| Crystal | Space group | Theory | Result |
|---|---|---|---|
| Pt3NiGeSi3 | Pm | PET-OMat-S (machine-learned potential) | conventional cell volume (8 atoms) 119.5 Å³ |
| A-type Ce2O3 | - | revPBE | conventional cell volume (5 atoms) 79.10 Å³ |